Calculations on AgPd7 (Fm-3m) with AM05 yield a density of states within about 0.4 eV of the Fermi energy of 1.413 states/eV per atom.